Simulation summary

Task: estimate the PET-OMAD-S (machine-learned potential) result for wurtzite BP (P63mc).
Answer: unit cell volume 46.22 Å³, number of formula units Z 2 and volume per atom 11.56 Å³

Q: What does r2SCAN give for TaNbAu₂ (Cmm2)?
A: The unit cell volume is 141.2 Å³ and the number of formula units Z is 2.

Q: What does PBEsol give for HfMoTi2Si4 (Pm)?
A: The unit cell volume (8 atoms) is 118.7 Å³.

Task: estimate the optB86b-vdW result for In2Se2S (R3m).
Answer: conventional cell volume (hexagonal axes, 15 atoms) 394.8 Å³

Task: estimate the PBEsol result for HfTiN₂ (R3m).
Answer: cell volume V (hexagonal axes) 157.0 Å³ and number of formula units Z 3

Q: What does vdW-DF-cx give for GaSe (P-3m1)?
A: The unit cell volume (4 atoms) is 98.08 Å³ and the volume per atom is 24.52 Å³.

Q: What does MACE-MPA-0 (machine-learned potential) give for LuYBi₂ (C2/m)?
A: The cell volume V is 247.9 Å³, the number of formula units Z is 2 and the volume per atom is 30.98 Å³.

Task: estimate the r2SCAN+rVV10 result for PdSeS (Pc).
Answer: unit cell volume 123.5 Å³ and number of atoms in the cell 6

Task: estimate the r2SCAN+rVV10 result for NaAl(SO₄)₂ (C2/m).
Answer: volume of the conventional unit cell (24 atoms) 271.0 Å³

Task: estimate the r2SCAN result for α-Li₃BN₂.
Answer: cell volume V (Z = 2) 111.2 Å³

Q: What does r2SCAN give for Ba₂RhPt₃Ge₄ (P-4m2)?
A: The unit cell volume is 207.2 Å³ and the number of formula units Z is 1.

Task: estimate the r2SCAN result for Mo8NbW (P-1).
Answer: unit-cell volume 158.6 Å³ and number of atoms in the cell 10

Q: What does r2SCAN give for MoNi₉Al₂ (P4/mmm)?
A: The volume of the unit cell is 133.8 Å³ and the number of formula units Z is 1.

Q: What does r2SCAN+rVV10 give for CaCoP (P4/nmm)?
A: The cell volume V (Z = 2) is 112.2 Å³.

Task: estimate the r2SCAN+rVV10 result for C₁₆H₈F₄I₂N₂S (C2/c).
Answer: unit-cell volume (Z = 4) 1691 Å³

Task: estimate the LDA result for CaPdAuP₂ (I-4m2).
Answer: unit cell volume (Z = 2) 170.0 Å³